DFT results

With DFT-r2SCAN, we obtain for YMg2Ga4 (C2/c, No. 15) an unscreened Drude plasma energy of 3.97 eV, a minimum unscreened plasma energy over polarizations of 2.79 eV, an energy of the lowest plasmon mode of 13.57 eV, a solar absorptance αs (opaque) of 40 %, a visible light transmission (VLT) through a 10 nm film of 18 % and a hyperbolic bandwidth of 0.00 eV.
Calculations on Rh5IrAl6 (Cmmm, No. 65) with DFT-r2SCAN yield an unscreened Drude plasma energy of 4.71 eV, an energy of the lowest plasmon mode of 20.05 eV, a solar absorptance αs (opaque) of 48 %, a visible light transmission (VLT) through a 10 nm film of 33 %, a hyperbolic bandwidth of 0.00 eV and a mean interband ε″ (800–2500 nm) of 21.
With DFT-r2SCAN, we obtain for MnFe2Pt (I4/mmm, No. 139) an unscreened Drude plasma energy of 4.42 eV, a minimum unscreened plasma energy over polarizations of 4.06 eV, an energy of the lowest plasmon mode of 11.18 eV, a solar absorptance αs (opaque) of 42 %, a visible light transmission (VLT) through a 10 nm film of 17 % and a hyperbolic bandwidth of 0.00 eV.
Calculations on Ca3Ge5 (P-62m, No. 189) with DFT-r2SCAN yield an unscreened Drude plasma energy of 3.07 eV, a minimum unscreened plasma energy over polarizations of 2.81 eV, an energy of the lowest plasmon mode of 14.43 eV, an interband absorption onset energy of 0.53 eV and a solar absorptance αs (opaque) of 52 %.
Calculations on CaLa2N (R-3m, No. 166) with r2SCAN+rVV10 yield an unscreened Drude plasma energy of 1.59 eV, a minimum unscreened plasma energy over polarizations of 1.13 eV, an energy of the lowest plasmon mode of 10.96 eV, a LSPR quality factor −ε′/ε″ (λ = 633 nm) of 0.68, a solar absorptance αs (opaque) of 49 % and a visible light transmission (VLT) through a 10 nm film of 60 %.
With DFT-r2SCAN, we obtain for RuIr2Ga4 (I4/mmm, No. 139) an unscreened Drude plasma energy of 4.15 eV, a minimum unscreened plasma energy over polarizations of 3.95 eV, an energy of the lowest plasmon mode of 20.46 eV, a solar absorptance αs (opaque) of 41 %, a visible light transmission (VLT) through a 10 nm film of 17 % and a hyperbolic bandwidth of 0.00 eV.
Calculations on Ag2AuTe3 (Immm) with DFT-r2SCAN yield an unscreened Drude plasma energy of 6.02 eV, a minimum unscreened plasma energy over polarizations of 5.17 eV, an energy of the lowest plasmon mode of 2.19 eV, a width of the transparent region above the plasmon frequency of 0.00 eV, a LSPR quality factor −ε′/ε″ (λ = 633 nm) of 2.0 and a solar absorptance αs (opaque) of 30 %.
With DFT-r2SCAN, we obtain for Y2In3 (Fdd2, No. 43) an unscreened Drude plasma energy of 2.90 eV, a minimum unscreened plasma energy over polarizations of 2.29 eV, an energy of the lowest plasmon mode of 12.36 eV, a LSPR quality factor −ε′/ε″ (λ = 633 nm) of 0.11, a solar absorptance αs (opaque) of 43 % and a visible light transmission (VLT) through a 10 nm film of 28 %.
With DFT-r2SCAN, we obtain for Y12MgCu6 (Im-3, No. 204) an unscreened Drude plasma energy of 1.33 eV, an energy of the lowest plasmon mode of 12.07 eV, a LSPR quality factor −ε′/ε″ (λ = 633 nm) of 0.27, a solar absorptance αs (opaque) of 40 %, a visible light transmission (VLT) through a 10 nm film of 31 % and a mean interband ε″ (800–2500 nm) of 47.
With DFT-r2SCAN, we obtain for La2Pd4GeP3 (P4mm, No. 99) an unscreened Drude plasma energy of 4.14 eV, a minimum unscreened plasma energy over polarizations of 4.07 eV, an energy of the lowest plasmon mode of 14.72 eV, a solar absorptance αs (opaque) of 51 %, a visible light transmission (VLT) through a 10 nm film of 34 % and a hyperbolic bandwidth of 0.00 eV.
Calculations on TmCr2Si2 (I4/mmm, No. 139) with DFT-r2SCAN yield an unscreened Drude plasma energy of 3.11 eV, a minimum unscreened plasma energy over polarizations of 2.66 eV, an energy of the lowest plasmon mode of 17.78 eV, a solar absorptance αs (opaque) of 51 %, a visible light transmission (VLT) through a 10 nm film of 24 % and a hyperbolic bandwidth of 0.00 eV.
Calculations on Y2Ni4Ge3P (P4mm, No. 99) with DFT-r2SCAN yield an unscreened Drude plasma energy of 4.56 eV, a minimum unscreened plasma energy over polarizations of 4.02 eV, an energy of the lowest plasmon mode of 17.28 eV, a solar absorptance αs (opaque) of 46 %, a visible light transmission (VLT) through a 10 nm film of 36 % and a hyperbolic bandwidth of 0.00 eV.
With DFT-r2SCAN, we obtain for Hf2InN (P63/mmc) an unscreened Drude plasma energy of 4.11 eV, a minimum unscreened plasma energy over polarizations of 3.86 eV, an energy of the lowest plasmon mode of 14.35 eV, a solar absorptance αs (opaque) of 45 %, a visible light transmission (VLT) through a 10 nm film of 19 % and a hyperbolic bandwidth of 0.00 eV.
Calculations on Hf2Zr3 (C2/c, No. 15) with DFT-r2SCAN yield an unscreened Drude plasma energy of 3.57 eV, a minimum unscreened plasma energy over polarizations of 3.42 eV, a LSPR quality factor −ε′/ε″ (λ = 633 nm) of 0.06, a solar absorptance αs (opaque) of 39 % and a visible light transmission (VLT) through a 10 nm film of 16 %.
With DFT-r2SCAN, we obtain for SrAu2Zn5 (Immm, No. 71) an unscreened Drude plasma energy of 6.04 eV, a minimum unscreened plasma energy over polarizations of 5.47 eV, an energy of the lowest plasmon mode of 8.29 eV, a LSPR quality factor −ε′/ε″ (λ = 633 nm) of 0.94, a solar absorptance αs (opaque) of 24 % and a visible light transmission (VLT) through a 10 nm film of 22 %.
With DFT-r2SCAN, we obtain for La2Ru (Pnma, No. 62) an unscreened Drude plasma energy of 2.59 eV, a minimum unscreened plasma energy over polarizations of 2.51 eV, an energy of the lowest plasmon mode of 10.69 eV, a solar absorptance αs (opaque) of 46 %, a visible light transmission (VLT) through a 10 nm film of 20 % and a hyperbolic bandwidth of 0.00 eV.
With DFT-r2SCAN, we obtain for BaRuIrP2 (I-4m2, No. 119) an unscreened Drude plasma energy of 3.48 eV, a minimum unscreened plasma energy over polarizations of 2.13 eV, an energy of the lowest plasmon mode of 0.92 eV, a width of the transparent region above the plasmon frequency of 0.00 eV, a solar absorptance αs (opaque) of 57 % and a visible light transmission (VLT) through a 10 nm film of 34 %.
With DFT-r2SCAN, we obtain for Sc5Ru4Pb (P4/mmm, No. 123) an unscreened Drude plasma energy of 5.00 eV, a minimum unscreened plasma energy over polarizations of 2.59 eV, an energy of the lowest plasmon mode of 11.58 eV, a solar absorptance αs (opaque) of 41 %, a visible light transmission (VLT) through a 10 nm film of 28 % and a hyperbolic bandwidth of 0.00 eV.
With DFT-r2SCAN, we obtain for LaY2Pd2Al7 (R-3m, No. 166) an unscreened Drude plasma energy of 4.03 eV, a minimum unscreened plasma energy over polarizations of 3.13 eV, an energy of the lowest plasmon mode of 14.27 eV, a solar absorptance αs (opaque) of 43 %, a visible light transmission (VLT) through a 10 nm film of 22 % and a hyperbolic bandwidth of 0.00 eV.
With DFT-r2SCAN, we obtain for SrAg2Zn2 (I4/mmm, No. 139) an unscreened Drude plasma energy of 6.11 eV, a minimum unscreened plasma energy over polarizations of 4.86 eV, an energy of the lowest plasmon mode of 8.46 eV, a LSPR quality factor −ε′/ε″ (λ = 633 nm) of 1.4, a solar absorptance αs (opaque) of 21 % and a visible light transmission (VLT) through a 10 nm film of 33 %.
Calculations on Ba3Sr2Al5Sn (P-6m2, No. 187) with DFT-r2SCAN yield an unscreened Drude plasma energy of 2.17 eV, a minimum unscreened plasma energy over polarizations of 1.88 eV, an energy of the lowest plasmon mode of 10.36 eV, a solar absorptance αs (opaque) of 48 %, a visible light transmission (VLT) through a 10 nm film of 28 % and a hyperbolic bandwidth of 0.00 eV.
Calculations on Ca2PdIn6 (P-3m1, No. 164) with DFT-r2SCAN yield an unscreened Drude plasma energy of 5.21 eV, a minimum unscreened plasma energy over polarizations of 4.99 eV, an energy of the lowest plasmon mode of 11.29 eV, a LSPR quality factor −ε′/ε″ (λ = 633 nm) of 0.98, a solar absorptance αs (opaque) of 28 % and a visible light transmission (VLT) through a 10 nm film of 31 %.
With DFT-r2SCAN, we obtain for KAuSn3 (I4mm) an unscreened Drude plasma energy of 4.80 eV, a minimum unscreened plasma energy over polarizations of 3.11 eV, an energy of the lowest plasmon mode of 11.48 eV, a solar absorptance αs (opaque) of 41 %, a visible light transmission (VLT) through a 10 nm film of 29 % and a hyperbolic bandwidth of 0.00 eV.
With DFT-r2SCAN, we obtain for YAu2Zn2 (I4/mmm, No. 139) an unscreened Drude plasma energy of 6.50 eV, a minimum unscreened plasma energy over polarizations of 5.91 eV, an energy of the lowest plasmon mode of 11.32 eV, a LSPR quality factor −ε′/ε″ (λ = 633 nm) of 1.5, a solar absorptance αs (opaque) of 30 % and a visible light transmission (VLT) through a 10 nm film of 44 %.